[HSE06] Y2ScGaN4 [C2]: relative energy vs. Pmm2 ordering = 22.36 meV atom⁻¹